Simulation summary

Task: estimate the r2SCAN result for Ti2TaZn2 (space group I4/mmm).
Answer: energy above the convex hull 108 meV per atom, crystal binding energy relative to isolated atoms 4.16 eV per atom, density of states at the Fermi energy 0.68 per eV per atom, γ_bare 8.00 mJ/(mol K²), ρ_calc 8.42 g cm⁻³ and ΔE_f with SOC -0.106 eV per atom